Formula  Space group  Theory  Remark  Result
rhombohedral ordered GeSe₀.₅Te₀.₅  R-3m  PBE  -  unit-cell volume (hexagonal axes) 296.7 Å³; number of atoms in the cell 12
tetragonal Ba₄CdO₅ (barium cadmium oxide)  I4/mmm  PBE  -  unit-cell volume (20 atoms) 416.1 Å³
tetragonal CsCoFeO₄ (cesium cobalt iron oxide)  I-4  r²SCAN+U  -  unit-cell volume (Z = 2) 278.2 Å³
BaPdTe2  Cmcm  optB86b-vdW  -  unit-cell volume 531.8 Å³; number of atoms in the cell 16
trigonal K₂Cd₂PSb  P3m1  PBE  -  unit-cell volume 216.5 Å³; number of formula units Z 1
tetragonal MoFe intermetallic  P4/mmm  PBE  -  unit-cell volume 81.77 Å³; number of atoms in the cell 6; volume per atom 13.63 Å³
orthorhombic AgCuSb₂ (silver copper antimonide)  Amm2  r2SCAN  -  unit-cell volume 188.8 Å³; number of atoms in the cell 8
MgHg2Te3  P3m1  PET-OMAD-S (machine-learned potential)  -  unit-cell volume (6 atoms) 205.1 Å³; volume per atom 34.18 Å³
trigonal HfZr₂VTe₈ (hafnium zirconium vanadium telluride)  P3m1  LDA  -  unit-cell volume 323.4 Å³; number of formula units Z 1
orthorhombic ZrSbAs  Pnnm  r²SCAN+rVV10  -  unit-cell volume 527.8 Å³; number of atoms in the cell 24
RuCo2GeSi2  Amm2  SevenNet-0 (machine-learned potential)  -  unit-cell volume (Z = 2) 143.7 Å³
KGaSn  P63/mmc  r2SCAN  -  unit-cell volume 197.3 Å³; number of atoms in the cell 6
TiNbRuAl5  P4/mmm  PBEsol  -  unit-cell volume (Z = 1) 121.3 Å³; volume per atom 15.16 Å³
LaNiPdGe2  P4/nmm  r2SCAN  -  unit-cell volume 180.8 Å³; number of formula units Z 2; volume per atom 18.08 Å³
YZrPt6  P4/mmm  r2SCAN  -  unit-cell volume 133.6 Å³; number of formula units Z 1
Ta2NbCN2  Ama2  SevenNet-l3i5 (machine-learned potential)  -  unit-cell volume (24 atoms) 282.9 Å³
AgCuIn2Te2Se2  C2  r²SCAN+rVV10  -  unit-cell volume 457.9 Å³; number of formula units Z 2; volume per atom 28.62 Å³
1T-hafnium diselenide  -  PBE+D3(BJ)  -  unit-cell volume 72.59 Å³; number of atoms in the cell 3; volume per atom 24.20 Å³
orthorhombic BaYCuTe₃ (barium yttrium copper telluride)  Cmcm  r2SCAN  -  unit-cell volume (24 atoms) 758.2 Å³; volume per atom 31.59 Å³
Ag5F3I2  Immm  LDA  -  unit-cell volume (Z = 2) 358.1 Å³; volume per atom 17.90 Å³
hexagonal UCo₆Ge₆ (uranium cobalt germanide)  P6/mmm  r2SCAN  -  unit-cell volume 173.7 Å³; number of atoms in the cell 13; volume per atom 13.36 Å³
Mg3Zn2CdCl6  C2/m  HSE06  -  unit-cell volume 715.0 Å³; number of formula units Z 2; volume per atom 29.79 Å³
tetragonal ordered Mg₀.₈Zn₀.₂S₀.₈Te₀.₂  I-4  r2SCAN  -  unit-cell volume 476.6 Å³; number of atoms in the cell 20; volume per atom 23.83 Å³
tetragonal HfCu intermetallic  P4/nmm  r2SCAN  -  unit-cell volume (Z = 2) 66.44 Å³; volume per atom 16.61 Å³
SnSi2Ge  Cm  LDA  -  unit-cell volume (16 atoms) 371.0 Å³
tetragonal LaFeGe (lanthanum iron germanide)  I4₁md  PBEsol  not the ground state  unit-cell volume 249.3 Å³; number of atoms in the cell 12
orthorhombic Li₂Pr₂Ge₃ (lithium praseodymium germanide)  Cmcm  r2SCAN  -  unit-cell volume (28 atoms) 587.4 Å³
triclinic Cd₅HgS₄Te₂  P1  PET-MAD-S 1.6 (machine-learned potential)  -  unit-cell volume (Z = 1) 341.3 Å³
rhombohedral SrHfP₂ (strontium hafnium phosphide)  R3m  r2SCAN  -  unit-cell volume (hexagonal axes, Z = 3) 275.8 Å³
tetragonal NaBaAs (sodium barium arsenide)  P4/nmm  r2SCAN  -  unit-cell volume 181.6 Å³; number of formula units Z 2
triclinic NaMgSbO₄  P-1  r2SCAN  -  unit-cell volume (14 atoms) 183.0 Å³; volume per atom 13.07 Å³
HfTi3C2N2  C2/m  PET-OMat-S (machine-learned potential)  -  unit-cell volume 168.0 Å³; number of formula units Z 2; volume per atom 10.50 Å³